langasite-type Sr3Fe3Si2NbO14, spins up-up-down
functional: HSE06+BSE
lowest direct exciton binding energy: 1.004 eV
index of refraction n at a wavelength of 589 nm accounting for electron-hole attraction: 1.970

carbon tetrabromide (I-42m), at 3 GPa
functional: HSE06+BSE
lowest direct exciton binding energy: 1.186 eV
index of refraction n at a wavelength of 589 nm accounting for electron-hole attraction: 2.156
measured: CBr4 (monoclinic, C2/c) at ambient pressure: refractive index 1.713 (at 589 nm, middle principal value)